Compound & Symmetry & Case & Method & Remark & Result \\
\hline
Hf₄Zr₃N & C2 & - & r2SCAN & - & volume per atom 20 Å3/atom \\
largely disordered AlMg/a-HfO₂ interface, with 4.5 interfacial O atoms per nm² & - & - & r2SCAN & a learned potential made the glass; this method failed its lab check & EWF 3.331 eV \\
tetragonal CdZnTe₂(100) [zincblende (110)] grown on orthorhombic Bi₂S₃(100) & - & - & r2SCAN+rVV10 & - & ideal work of separation 0.235 J/m²; smallest cross-interface atomic separation 2.68 Å; interfacial dipole energy 0.104 eV \\
a-Ta₀.₈₅Si₀.₁₅O₂.₄₃ & - & - & r2SCAN with HSE06's shift & a learned potential made the glass & theoretical Tauc optical gap 4.702 eV; refractive index at a wavelength of 633 nm 2.034 \\
Zr3Nb4N7 & Cm & neutral Nb vacancy (site 1 of 4), 42-atom cell & HSE06 & - & density of electronic states g(E) within roughly 0.4 eV on either side of the Fermi level 0.248 states/eV per atom \\
YFeIn & C2/m & - & HSE06 & doubtful: it relaxed to a cell whose proportions differ from the given one's by over 8% & theoretical energy band gap 0.0 eV \\
HfZrN2 & Pmmn & neutral Hf vacancy, 32-atom cell, from the pure elements & r2SCAN & doubtful & formation enthalpy 4.1 eV \\
Mo2RuAl & Immm & - & r2SCAN & - & nearest-neighbour spacing d(Mo–Mo) 2.61 Å; Ru–Al nearest-neighbor distance 2.61 Å \\